La2ZrS5 (Pnma); B3LYP; unit cell volume (32 atoms): 743.4 Å³; volume per atom: 23.23 Å³
Ta₃Ru₃Ge₂Si (P6̄); PBEsol; volume of the conventional unit cell: 134.4 Å³; number of formula units Z: 1; volume per atom: 14.93 Å³
SrPd4SnP2 (P4/mmm); r²SCAN; volume of the conventional unit cell (8 atoms): 146.1 Å³
SiGe₃O₈ (Immm); PET-OMat-S (machine-learned potential); volume of the conventional unit cell: 223.7 Å³; number of formula units Z: 2
HfWCN (P3m1); PBEsol; conventional cell volume: 44.27 Å³; number of formula units Z: 1; volume per atom: 11.07 Å³
CaY₄Rh₅ (P4/mmm); PBEsol; unit cell volume (10 atoms): 193.4 Å³
Cu2FeGeS4 (I-42m); PBEsol; unit cell volume (Z = 2): 284.4 Å³
Cu₂HgTiSSe₃ (Cm); CAM-B3LYP; cell volume V (16 atoms): 372.1 Å³; volume per atom: 23.26 Å³
BaI₄ (Cm); r²SCAN; cell volume: 475.6 Å³; number of atoms in the cell: 10
cubic BSb; r²SCAN; unit-cell volume (8 atoms): 145.3 Å³
Ag2Zn3SiAs4 (I41/a); r2SCAN+rVV10; unit cell volume (40 atoms): 877.2 Å³
ZrNbN₃ (R3c); r²SCAN; unit-cell volume (hexagonal axes): 367.2 Å³; number of atoms in the cell: 30; volume per atom: 12.24 Å³
AlCu2InO4 (P-3m1); MACE-MPA-0 (machine-learned potential); conventional cell volume (8 atoms): 98.17 Å³
TaNbAsSb (Imm2); r²SCAN; unit-cell volume: 155.0 Å³; number of atoms in the cell: 8
Pt₄Pd₆LiAu (I4/mmm); PBEsol; conventional cell volume: 352.5 Å³; number of atoms in the cell: 24
(H₃O)Ge₂HBr₂ (R3m); r2SCAN+rVV10; unit cell volume (hexagonal axes): 483.3 Å³; number of atoms in the cell: 27; volume per atom: 17.90 Å³
La₅LuAs₆ (C2/m); r²SCAN; volume of the conventional unit cell (24 atoms): 686.8 Å³
6H-ZnSe; PBE; unit cell volume (Z = 6): 283.7 Å³
LiAgSr₂O₄ (P4/mmm); r²SCAN; unit cell volume (Z = 1): 110.7 Å³; volume per atom: 13.84 Å³
ordered Mg₀.₅Cd₀.₅Se (P4̄m2); r²SCAN; unit cell volume: 110.1 Å³; number of atoms in the cell: 4; volume per atom: 27.52 Å³
MgCd₃Sb₈Si₂Br₁₆ (P3m1); r2SCAN+rVV10; unit-cell volume: 986.7 Å³; number of formula units Z: 1
GaAlP2 (R3m); PBEsol; cell volume V (hexagonal axes): 243.6 Å³; number of formula units Z: 3
Ra₂CePtO₆ (P6₃/mmc); r2SCAN+U; cell volume: 650.0 Å³; number of atoms in the cell: 40; volume per atom: 16.25 Å³
Ba₁₅CaZr₄Ti₁₂O₄₈ (R3m); HSE06; unit-cell volume (hexagonal axes, 240 atoms): 3197 Å³